Calculated properties

compound, symmetry, system, method, remark, result
Cu2Nb8O21 (copper niobium oxide), "C2/m, #12", hole-type charge carriers, r2SCAN + SOC, "The undoped crystal's own electrons and holes change the coefficient by 10 μV/K or more up to 10¹⁸ per cm³ at 600 K and up to 10¹⁹ at 900 K, and the second set's often at heavier doping and lower temperature too. Those values, of which some even have their sign reversed, hang on the gap, and on giving electrons and holes the same relaxation time. r2SCAN usually makes a gap too narrow. HSE06 gives these bands a gap of 2.09 eV; The holes are so heavy that they may hop rather than move in bands, which the calculation assumes", Seebeck coefficient at 900 K (doping 1e+18 per cm³) -280 μV/K; Seebeck coefficient at 900 K (doping 1e+19 per cm³) 308 μV/K; Seebeck coefficient at 900 K (doping 1e+20 per cm³) 405 μV/K; Seebeck coefficient at 900 K (doping 1e+21 per cm³) 205 μV/K
Hf-Pd compound Hf5Pd3, "P63/mcm, #193", (10-10) slab, DFT-r2SCAN, -, work function 4.41 eV
NaCu3F7 (sodium copper fluoride), "C2/c, #15", -, r2SCAN+U, -, largest spin moment within a sphere 0.80 μB; mean spin splitting in the top 1 eV of filled states 0.036 eV; mean spin splitting in the bottom 1 eV of empty states 0.013 eV; best other order less best altermagnet 2.4 meV per magnetic atom
C4H11GaN2S2, P21/c, -, r2SCAN+rVV10, -, mean Bader basin volume (N) 11.3 Å³; mean Bader basin volume (H) 5.5 Å³; mean Bader basin volume (Ga) 12.6 Å³; mean Bader basin volume (C) 7.9 Å³; mean Bader basin volume (S) 33.0 Å³
ordered PbZr0.25Ti0.75O3, "I4mm, #107", "N dopant on an O site, 8d site (0.25, 0, 0.82)", r2SCAN with HSE06 band edges, -, transition level above valence band (+1/0) 0.64 eV; transition level below conduction band (+1/0) 2.69 eV; transition level above valence band (0/-1) 0.72 eV; transition level below conduction band (0/-1) 2.60 eV
CaPt2ZnGa, I-4m2, -, DFT-r2SCAN, "metallic, and in good metals electrons carry most of the heat", bulk over shear modulus 4.60; longitudinal sound speed 3.71 km/s; transverse sound speed 1.52 km/s; mean sound speed 1.72 km/s; Debye temperature 193 K; minimum lattice thermal conductivity 0.53 W/(m K)
Sr3AlO4F, "I4/mcm, #140", "(101) slab, outermost layer half a plane of O2F, subsurface Sr, O, SrAl, O, Sr, O2F and Sr, from the bulk band edges", DFT-r2SCAN, -, surface electron affinity 0.21 eV
ordered AgAl0.5In0.5O2, "C2/m, #12", -, PET-OMAD-S (machine-learned potential), -, transverse speed of sound in a polycrystal 2.501 km/s; elastic Debye temperature 358.5 K
ordered Hg0.25Cd0.75Te, "P-4m2, #115", -, DFT-r2SCAN, -, refractive indices for light polarised (across c) 2.970; refractive indices for light polarised (along c) 2.938
Sc-Ti-Rh compound ScTiRh2, "P4/mmm, #123", -, DFT-r2SCAN, -, quadrupole coupling size (Ti) 3.19 MHz; highest NQR line (Ti) 0.684 MHz; field gradient Vzz (Rh) 2.63 ×10²¹ V/m²; field gradient's asymmetry (Rh) 0.39
Ti-In compound Ti8In, "I4/mmm, #139", -, DFT-r2SCAN, -, resistivity times mean free path along worst axis 23.9 ×10⁻¹⁶ Ω m²
Li2TeO4, "P4122, #91", free carriers (electrons), HSE06 + SOC, -, highest power factor over relaxation time (300 K) 3.2 ×10¹⁰ W/(m K² s); highest power factor over relaxation time (600 K) 8.4 ×10¹⁰ W/(m K² s); highest power factor over relaxation time (900 K) 15 ×10¹⁰ W/(m K² s)
BaZnPtTe3, Pmc21, -, DFT-r2SCAN, -, energy of formation -0.96 eV/atom
Y4ON, "P21/m, #11", -, revTPSS, -, net moment 0.00 μB/atom
FrRbMnF5, Pmmm, -, DFT-HSE06, -, lattice constant a 4.235 Å; lattice constant b 6.085 Å; lattice constant c 6.679 Å; density 4.423 g/cm³; mean distance to the nearest neighbour 2.207 Å
Sc-Pt-Pd-In compound ScPtPdIn, "F-43m, #216", -, DFT-r2SCAN, -, lattice constant a 6.535 Å; density 10.98 g/cm³; mean distance to the nearest neighbour 2.830 Å